PtS2 (Pnma) by r2SCAN+SOC → valence-band spin-splitting energy 0.00 meV, spin-splitting parameter α of the valence band 0.00 eV Å, spin splitting Δ_CB 0.00 meV, linear spin-splitting coefficient of the conduction band 0.00 eV Å
Rb2BO3H (Pnma) by r2SCAN+SOC → valence-band spin-splitting energy 0.00 meV, spin-splitting parameter α of the valence band 0.00 eV Å, spin splitting Δ_CB 0.00 meV, linear spin-splitting coefficient of the conduction band 0.00 eV Å
CdAgCsCl4 (P21/m) by r2SCAN+SOC → valence-band spin-splitting energy 0.00 meV, spin-splitting parameter α of the valence band 0.00 eV Å, spin splitting Δ_CB 0.00 meV, linear spin-splitting coefficient of the conduction band 0.00 eV Å
TiBaN2 (P4/nmm) by r2SCAN+SOC → valence-band spin-splitting energy 0.00 meV, spin-splitting parameter α of the valence band 0.00 eV Å, spin splitting Δ_CB 0.00 meV, linear spin-splitting coefficient of the conduction band 0.00 eV Å
titanite-type AlCaSiO4F by r2SCAN+SOC → valence-band spin-splitting energy 0.00 meV, spin-splitting parameter α of the valence band 0.00 eV Å, spin splitting Δ_CB 0.00 meV, linear spin-splitting coefficient of the conduction band 0.00 eV Å
AuRbCsH3 (P63/mmc) by r2SCAN+SOC → valence-band spin-splitting energy 0.00 meV, spin-splitting parameter α of the valence band 0.00 eV Å, spin splitting Δ_CB 0.00 meV, linear spin-splitting coefficient of the conduction band 0.00 eV Å
ScSi4B18C (C2/m) by r2SCAN+SOC → valence-band spin-splitting energy 0.00 meV, spin-splitting parameter α of the valence band 0.00 eV Å, spin splitting Δ_CB 0.00 meV, linear spin-splitting coefficient of the conduction band 0.00 eV Å
PN4H8Cl (Pbcn) by r2SCAN+SOC → valence-band spin-splitting energy 0.00 meV, spin-splitting parameter α of the valence band 0.00 eV Å, spin splitting Δ_CB 0.00 meV, linear spin-splitting coefficient of the conduction band 0.00 eV Å
TiMgO3 (I4/mcm) by r2SCAN+SOC → valence-band spin-splitting energy 0.00 meV, spin-splitting parameter α of the valence band 0.00 eV Å, spin splitting Δ_CB 0.00 meV, linear spin-splitting coefficient of the conduction band 0.00 eV Å
C22H18Cu4I4N4S2 (P-1) by r2SCAN+SOC → valence-band spin-splitting energy 0.00 meV, spin-splitting parameter α of the valence band 0.00 eV Å, spin splitting Δ_CB 0.00 meV, linear spin-splitting coefficient of the conduction band 0.00 eV Å
C12H14N4O6Zn (P-1) by r2SCAN+SOC → valence-band spin-splitting energy 0.00 meV, spin-splitting parameter α of the valence band 0.00 eV Å, spin splitting Δ_CB 0.00 meV, linear spin-splitting coefficient of the conduction band 0.00 eV Å
Zn2Ba2As2O (C2/m) by r2SCAN+SOC → valence-band spin-splitting energy 0.00 meV, spin-splitting parameter α of the valence band 0.00 eV Å, spin splitting Δ_CB 0.00 meV, linear spin-splitting coefficient of the conduction band 0.00 eV Å
C7H13NO2 (P-1) by r2SCAN+SOC → valence-band spin-splitting energy 0.00 meV, spin-splitting parameter α of the valence band 0.00 eV Å, spin splitting Δ_CB 0.00 meV, linear spin-splitting coefficient of the conduction band 0.00 eV Å
LiCs2P (Cmcm) by r2SCAN+SOC → valence-band spin-splitting energy 0.00 meV, spin-splitting parameter α of the valence band 0.00 eV Å, spin splitting Δ_CB 0.00 meV, linear spin-splitting coefficient of the conduction band 0.00 eV Å
C14H11NO (P-1) by r2SCAN+SOC → valence-band spin-splitting energy 0.00 meV, spin-splitting parameter α of the valence band 0.00 eV Å, spin splitting Δ_CB 0.00 meV, linear spin-splitting coefficient of the conduction band 0.00 eV Å
Na4InSbO6 (C2) by r2SCAN+SOC → valence-band spin-splitting energy 9 meV, spin splitting Δ_CB 0.00 meV
SnPtCa2O6 (P21/c) by r2SCAN+SOC → valence-band spin-splitting energy 0.00 meV, spin-splitting parameter α of the valence band 0.00 eV Å, spin splitting Δ_CB 0.00 meV, linear spin-splitting coefficient of the conduction band 0.00 eV Å
Bi2O6Se (Ccce) by r2SCAN+SOC → valence-band spin-splitting energy 0.00 meV, spin-splitting parameter α of the valence band 0.00 eV Å, spin splitting Δ_CB 0.00 meV, linear spin-splitting coefficient of the conduction band 0.00 eV Å
ScOF (Fddd) by r2SCAN+SOC → valence-band spin-splitting energy 0.00 meV, spin-splitting parameter α of the valence band 0.00 eV Å, spin splitting Δ_CB 0.00 meV, linear spin-splitting coefficient of the conduction band 0.00 eV Å
C13H13NOSe (P-1) by r2SCAN+SOC → valence-band spin-splitting energy 0.00 meV, spin-splitting parameter α of the valence band 0.00 eV Å, spin splitting Δ_CB 0.00 meV, linear spin-splitting coefficient of the conduction band 0.00 eV Å
C2H10N2O6P2Zn2 (P21/c) by r2SCAN+SOC → valence-band spin-splitting energy 0.00 meV, spin-splitting parameter α of the valence band 0.00 eV Å, spin splitting Δ_CB 0.00 meV, linear spin-splitting coefficient of the conduction band 0.00 eV Å
Sr3TeO6 (P21/c) by r2SCAN+SOC → valence-band spin-splitting energy 0.00 meV, spin-splitting parameter α of the valence band 0.00 eV Å, spin splitting Δ_CB 0.00 meV, linear spin-splitting coefficient of the conduction band 0.00 eV Å
IrBr3 (P-31m) by r2SCAN+SOC → valence-band spin-splitting energy 0.00 meV, spin-splitting parameter α of the valence band 0.00 eV Å, spin splitting Δ_CB 0.00 meV, linear spin-splitting coefficient of the conduction band 0.00 eV Å
Ca3Si4P6 (P21/m) by r2SCAN+SOC → valence-band spin-splitting energy 0.00 meV, spin-splitting parameter α of the valence band 0.00 eV Å, spin splitting Δ_CB 0.00 meV, linear spin-splitting coefficient of the conduction band 0.00 eV Å